Calculated properties

Ti4AgZn5 (P4/mmm) by r2SCAN meta-GGA -> states at the Fermi level 0.43 per eV per atom
Ga4 La2 Rh1 Zn3 (#115) by r2SCAN meta-GGA -> states at the Fermi level 0.54 per eV per atom
As6 Cd2 Ce3 (#2) by r2SCAN meta-GGA -> states at the Fermi level 0.24 per eV per atom
Al2 In3 Sr3 (#63) by r2SCAN meta-GGA -> states at the Fermi level 0.28 per eV per atom
Cu2 K1 P2 Y1 (#164) by r2SCAN meta-GGA -> states at the Fermi level 0.17 per eV per atom
Cu1 Ga3 La4 (#123) by r2SCAN meta-GGA -> states at the Fermi level 0.68 per eV per atom
Au2 Ga1 In1 Se4 (#82) by r2SCAN+rVV10 -> states at the Fermi level 0.007 per eV per atom
Cr1 Gd1 O1 Se2 (#12) by r2SCAN meta-GGA -> states at the Fermi level 0.051 per eV per atom